First-principles data

Formula  Space group  Functional  Result
monoclinic BaI₂O₆  C2/c, No. 15  DFT (PBE)  volume of the unit cell 712.4 Å³; number of formula units Z 4
orthorhombic In₁₀O₁₉Sn₂  Cmc2₁, No. 36  HSE06 hybrid DFT  unit cell volume 1933 Å³; number of atoms in the cell 124
SrCdGe  Pnma  r2SCAN meta-GGA  cell volume (12 atoms) 307.4 Å³
monoclinic B₂InN₄Y  P2/m, No. 10  PET-MAD-S 1.6 (machine-learned potential)  volume of the conventional unit cell (Z = 1) 106.3 Å³